SnF2 (#12)
functional: r²SCAN+rVV10
E_exfol: 14.5 meV/Å^2
layer exfoliation energy (ΔE_exf): 57 meV per atom
monolayer E_vac − E_VBM: 6.43 eV